First-principles data

GGA-PBEsol run on Ni2In-type MnFeGe [P63/mmc] finished: conventional cell volume = 70.74 Å³, number of atoms in the cell = 6, volume per atom = 11.79 Å³